According to r²SCAN+rVV10, hexagonal GaN(101̄0) covered by trigonal SiO₂(101̄0) has a shortest distance across of 1.78 Å.
According to r²SCAN+rVV10, orthorhombic BiNbO₄(010) covered by cubic CuAu₃(111) has a shortest distance across of 3.05 Å and an interface dipole of 1.02 eV.